La2Ru2Si in C2/c; r2SCAN meta-GGA; colour CIELAB (L*): 79; colour CIELAB (a*): -1; colour CIELAB (b*): 1; colour CIELAB (C*): 1
La2MgNi3Sb4 in P-4m2; r2SCAN meta-GGA; colour CIELAB (L*): 75; colour CIELAB (a*): -1; colour CIELAB (b*): 5; colour CIELAB (C*): 6
LaZn2Sb2 in P-3m1; r2SCAN+rVV10; colour CIELAB (L*): 73; colour CIELAB (a*): -2; colour CIELAB (b*): 1; colour CIELAB (C*): 2
LaRu2GeAs in I4mm; r2SCAN meta-GGA; colour CIELAB (L*): 73; colour CIELAB (a*): 0.00; colour CIELAB (b*): 3; colour CIELAB (C*): 3
Zr2Au3 in P4/nmm; r2SCAN meta-GGA; colour CIELAB (L*): 78; colour CIELAB (a*): -2; colour CIELAB (b*): 2; colour CIELAB (C*): 3
Sr3ZnRhO6 in R-3c; r2SCAN meta-GGA; colour CIELAB (L*): 41; colour CIELAB (a*): 1; colour CIELAB (b*): -3; colour CIELAB (C*): 4
MgIr3Al2 in Cmmm; r2SCAN meta-GGA; colour CIELAB (L*): 73; colour CIELAB (a*): 0.00; colour CIELAB (b*): 1; colour CIELAB (C*): 1
Y2MgIn2 in P4/mbm; r2SCAN meta-GGA; colour CIELAB (L*): 75; colour CIELAB (a*): 0.00; colour CIELAB (b*): 1; colour CIELAB (C*): 1
MgPdGa in Pnma; r2SCAN meta-GGA; colour CIELAB (L*): 84; colour CIELAB (a*): -2; colour CIELAB (b*): 16; colour CIELAB (C*): 16
Ta2V3Rh in P6_3/mmc; r2SCAN meta-GGA; colour CIELAB (L*): 82; colour CIELAB (a*): -1; colour CIELAB (b*): 0.00; colour CIELAB (C*): 1
B2 PdAl in Pm-3m; r2SCAN meta-GGA; colour CIELAB (L*): 78; colour CIELAB (a*): 32; colour CIELAB (b*): 34; colour CIELAB (C*): 47
SrAgGa in P-6m2; r2SCAN meta-GGA; colour CIELAB (L*): 83; colour CIELAB (a*): 1; colour CIELAB (b*): -1; colour CIELAB (C*): 1
ScHfPd4Ga2 in P-6m2; r2SCAN meta-GGA; colour CIELAB (L*): 66; colour CIELAB (a*): 8; colour CIELAB (b*): -13; colour CIELAB (C*): 15
Ba2Pd6SnP in R-3m; r2SCAN meta-GGA; colour CIELAB (L*): 75; colour CIELAB (a*): 0.00; colour CIELAB (b*): 1; colour CIELAB (C*): 1
Ca2GaSi3 in Fmmm; r2SCAN meta-GGA; colour CIELAB (L*): 60; colour CIELAB (a*): 21; colour CIELAB (b*): -10; colour CIELAB (C*): 23
Sc5Co4Ni in P4/mmm; r2SCAN meta-GGA; colour CIELAB (L*): 72; colour CIELAB (a*): 0.00; colour CIELAB (b*): -6; colour CIELAB (C*): 6